With TM, we obtain for murdochite-type Mg<sub>6</sub>MnO<sub>8</sub> a largest atomic spin magnetic moment of 2.752 Bohr magnetons.
Calculations on a silicon-on-phosphorus substitution in CoP<sub>2</sub> in P2<sub>1</sub>/c, No. 14 (4e (0.34, 0.63, 0.13), under optimal growth conditions for forming this defect) with r2SCAN with HSE06 band edges yield an E<sub>form</sub> at the VBM (q = 0) of 1.28 eV and an E<sub>form</sub> at the VBM (q = -1) of 1.29 eV.
Calculations on BeSiP<sub>2</sub> in Pna2<sub>1</sub>, No. 33 with SevenNet-0 (machine-learned potential) (remark: without LO-TO splitting) yield a highest-frequency Γ mode without LO–TO splitting of 510 1/cm.
With r2SCAN, we obtain for Bi8TiF6 in P4212 a V/N of 28.2 Å³/atom.
Calculations on Ba<sub>4</sub>Se<sub>3</sub>Cl in I4/mmm, No. 139 with r2SCAN+rVV10 yield a bare intraband plasma frequency ħω_p of 2.89 eV, a lowest bare plasma energy over all polarisations of 2.72 eV, a lowest volume plasmon energy E<sub>p</sub> of 1.42 eV, a width of the transparent region above the plasmon frequency of 1.89 eV, a solar absorptance of an opaque sample of 69 % and a VLT (10 nm film) of 97 %.
Calculations on ZrMoWO<sub>8</sub> in Cm, No. 8 (at a pressure of 12 GPa) with revTPSS yield a V/N of 11.9 Å³/atom.
With r2SCAN+rVV10, we obtain for amorphous S<sub>35</sub>Sb<sub>33</sub>Ge<sub>32</sub> (remark: a learned potential made the glass) a c<sub>v</sub> (harmonic, 500 K) of 0.326 kJ/(kg K) and a c<sub>v</sub> (harmonic, 600 K) of 0.328 kJ/(kg K).
With r2SCAN+rVV10, we obtain for NbVS<sub>4</sub> in Pmma, No. 51 a compression modulus of 50 GPa.